First-principles data

crystal  space group  method  solar absorptance at zero transmittance [%]  visible light transmittance of a 10 nm film [%]  width of the energy range where the principal components of Re ε differ in sign [eV]  average interband contribution to Im(ε) in the 800–2500 nm range
As2Se  P-3m1  r2SCAN+rVV10  45  11  0.00  16
tetragonal Ca₂LaGeN  P4/mmm  r²SCAN  63  40  0.00  8.9
trigonal AcPaPt₂Ge₂  P-3m1  r²SCAN  50  28  0.00  29
monoclinic Hf₂TiNi₂Pd₂P₄  Pm  r²SCAN  48  23  0.00  27